Simulation summary

Crystal & Space group & Theory & Result \\
\hline
MoPt4 & I4/m & r2SCAN & elastic constant C11 422 GPa; elastic constant C12 203 GPa; elastic constant C13 227 GPa; elastic constant C33 411 GPa; elastic constant C44 148 GPa; elastic constant C66 110 GPa \\
La2Ni2O5 & C2/c & r2SCAN+U & elastic constant C11 274 GPa; elastic constant C12 102 GPa; elastic constant C13 90.3 GPa; elastic constant C22 193 GPa; elastic constant C23 75.2 GPa; elastic constant C33 249 GPa \\